First-principles data

When rutile-type RuO$_{2}$(110)/cubic LaTe(100) is calculated with r²SCAN+rVV10, the interfacial work of separation is 3.39 J/m2, the closest atomic contact across the interface is 2.35 angstrom and the contact potential is 2.78 eV.
We ran r²SCAN+rVV10 on Tl$_{4}$ThTe$_{4}$ in C2/m and found that its thallium phonon band centre is 43 cm-1, its thorium phonon band centre is 86 cm-1 and its tellurium phonon band centre is 89 cm-1.
We ran r2SCAN on RuPd$_{5}$ in P$\bar{6}$2m (under uniaxial strain of +3% in the [11$\bar{2}$0] direction, other dimensions fixed) and found that its calculated VBM–CBM gap is 0.0 eV.
When Ni$_{5}$Zn$_{2}$Al in I4/mmm is calculated with r2SCAN, the CIE 1976 lightness is 82, the a* is 1, the b* is 9 and the CIE 1976 a,b chroma is 9.